Computed values

Q: What does r2SCAN give for Zr<sub>2</sub>B<sub>2</sub>C (P6<sub>3</sub>/mmc, #194)?
A: The magnetic moment is 0.00 μB per atom.

Task: estimate the r2SCAN result for Zn<sub>4</sub>LaCa<sub>2</sub>Si<sub>4</sub> (Immm, #71).
Answer: bulk modulus 74 GPa

Task: estimate the r2SCAN result for AmBa<sub>2</sub>SbO<sub>6</sub> (R-3, #148).
Answer: magnetisation 0.45 T

Task: estimate the PBEsol result for cubic GaMn<sub>3</sub> (Fm-3m, #225) (at a pressure of 3 GPa).
Answer: lattice constant a 5.693 Å, density 8.441 g/cm³, mean distance to the nearest neighbour 2.465 Å, shortest distance from Ga to its first shell of neighbours 2.465 Å, longest distance from Ga to its first shell of neighbours 2.465 Å and change in volume -1.624 %
When GaMn3 (D0_3, Fm-3m) is measured, a = 5.91 Å (cubic, out-of-plane parameter, film on V (001)). When GaMn3 (tetragonal, I4/mmm) at ambient pressure is measured, the density is 7184 kg/m³, or 7.184 g/cm³ (300 K, from X-ray cell).

Task: estimate the r2SCAN+rVV10 result for Mn<sub>3</sub>Rb<sub>2</sub>S<sub>4</sub> (Ibam, #72) (300 K).
Answer: frequency below which heat is carried (50%) 45 cm-1 and frequency below which heat is carried (90%) 126 cm-1

Task: estimate the r2SCAN result for Zn<sub>3</sub>Zr<sub>2</sub> (P4/mbm, #127).
Answer: elastic constant (C11) 138 GPa, elastic constant (C12) 113 GPa, elastic constant (C13) 87.6 GPa, elastic constant (C33) 169 GPa, elastic constant (C44) 93.7 GPa and elastic constant (C66) 57.8 GPa

Task: estimate the r2SCAN+rVV10 with HSE06 band edges result for the pyrochlore Gd<sub>2</sub>Sn<sub>2</sub>O<sub>7</sub>(110)/cubic Lu<sub>2</sub>Ti<sub>2</sub>O<sub>7</sub>(110) interface (remark: 4f levels left out).
Answer: valence offset (film less substrate) -0.05 eV and conduction offset (film less substrate) 0.23 eV

Q: What does r2SCAN give for the (311) facet of Ti<sub>2</sub>PbO<sub>6</sub> (Pbcn, #60)?
A: The surface energy is 1.00 J/m².

Q: What does HSE06 give for IrFeYSi<sub>2</sub> (I-4m2, #119)?
A: The elastic constant C33 is 284.3 GPa, the elastic constant C44 is 106.3 GPa, the Poisson's ratio (Hill average) is 0.230, the longitudinal speed of sound in a polycrystal is 6.152 km/s, the transverse speed of sound in a polycrystal is 3.643 km/s and the elastic Debye temperature is 481.4 K.

Task: estimate the r2SCAN+rVV10 with HSE06 band edges result for the Re(0001)/Ga<sub>2</sub>O<sub>3</sub>(010) (β-gallia type) interface.
Answer: electron barrier 1.12 eV

Task: estimate the r2SCAN result for In<sub>11</sub>Y<sub>3</sub> (Immm, #71).
Answer: wavelength (dip in reflectance) 520 nm and reflectance (dip in reflectance) 67 %

Q: What does r2SCAN give for In<sub>2</sub>PtLi (Fm-3m, #225)?
A: The states at Fermi level with spin-orbit coupling is 0.23 per eV per atom.

Task: estimate the HSE06 result for ordered GaP<sub>0.5</sub>Sb<sub>0.5</sub> (P3m1, #156) (ordered P3m1 structure with 38% unlike-atom pairs) (remark: doubtful: it includes the strain energy of another functional's geometry).
Answer: energy relative to the P3m1 order with 25% unlike pairs 1.723 meV/atom

Task: estimate the r2SCAN+rVV10 result for NpNaI<sub>6</sub> (R-3, #148).
Answer: nearest neighbours (Np–I) 2.93 Å and nearest neighbours (Na–I) 3.17 Å

Task: estimate the r2SCAN+rVV10 result for orthorhombic In<sub>4</sub>Se<sub>3</sub>(010) deposited on tetragonal PrOBr(001).
Answer: work of separation 0.25 J/m², shortest distance across 3.39 Å and interface dipole -0.23 eV

Task: estimate the HSE06 result for Mn<sub>2</sub>NiTe<sub>3</sub> (P2<sub>1</sub>/m, #11).
Answer: calculated band gap 0.00 eV